DFT results

[HSE06 with spin–orbit coupling] tetragonal silicon diselenide (I4/mcm), negative charge carriers (e⁻): Seebeck coefficient α for a doping density of 1e+18/cm³ at 600 K = -520 μV K⁻¹, Seebeck coefficient α for a doping density of 1e+19/cm³ at 600 K = -324 μV K⁻¹, Seebeck coefficient α for a doping density of 1e+20/cm³ at 600 K = -158 μV K⁻¹, Seebeck coefficient α for a doping density of 1e+21/cm³ at 600 K = -97 μV K⁻¹
[r2SCAN with spin–orbit coupling] monoclinic ordered WSe₀.₅S₁.₅ (Pm), hole carriers (remark: The undoped crystal's own electrons and holes change the coefficient by 10 μV/K or more up to 10¹⁸ per cm³ at 900 K, and the second set's often at heavier doping and lower temperature too. Those values hang on the gap, and on giving electrons and holes the same relaxation time. r2SCAN usually makes a gap too narrow. HSE06 gives these bands a gap of 1.39 eV): Seebeck coefficient α for a doping density of 1e+18/cm³ at 600 K = 540 μV K⁻¹, Seebeck coefficient α for a doping density of 1e+19/cm³ at 600 K = 343 μV K⁻¹, Seebeck coefficient α for a doping density of 1e+20/cm³ at 600 K = 161 μV K⁻¹, Seebeck coefficient α for a doping density of 1e+21/cm³ at 600 K = 67 μV K⁻¹
[HSE06 with spin–orbit coupling] hexagonal RbCdCO₃F (P6̄m2), negative charge carriers (e⁻): Seebeck coefficient α for a doping density of 1e+18/cm³ at 600 K = -477 μV K⁻¹, Seebeck coefficient α for a doping density of 1e+19/cm³ at 600 K = -282 μV K⁻¹, Seebeck coefficient α for a doping density of 1e+20/cm³ at 600 K = -112 μV K⁻¹
[r2SCAN with spin–orbit coupling] X1-lanthanum oxyorthosilicate, hole carriers (remark: The holes are so heavy that they may hop rather than move in bands, which the calculation assumes): Seebeck coefficient α for a doping density of 1e+18/cm³ at 600 K = 840 μV K⁻¹, Seebeck coefficient α for a doping density of 1e+19/cm³ at 600 K = 642 μV K⁻¹, Seebeck coefficient α for a doping density of 1e+20/cm³ at 600 K = 443 μV K⁻¹, Seebeck coefficient α for a doping density of 1e+21/cm³ at 600 K = 243 μV K⁻¹